According to r2SCAN with HSE06 band edges, a lithium-for-strontium substitution in N₁₀Si₇Sr (Pc, monoclinic) (remark: further charges may be stable) has a ZPL energy for electron capture by the 0 charge state of 4.25 eV, a Franck-Condon shift d_FC for capture of an electron by a center of charge 0 of 0.91 eV, an average phonon energy for electron capture in charge state 0 of 86 meV, a lower-bound Huang-Rhys factor for capture of an electron by the defect with charge 0 of 10.6, a configuration-coordinate crossing-point barrier for electron capture by the 0 charge state of 3.06 eV and a photoluminescence peak energy for radiative recombination of a conduction-band electron with the defect in charge state 0 of 3.34 eV.
At the r2SCAN+U level, MnO₆SnZr (P4₂nm, tetragonal) shows a stiffness coefficient c11 of 274 GPa, a stiffness coefficient c12 of 187 GPa, a stiffness coefficient c13 of 151 GPa, a stiffness coefficient c33 of 438 GPa, a stiffness coefficient c44 of 105 GPa and a stiffness coefficient c66 of 208 GPa.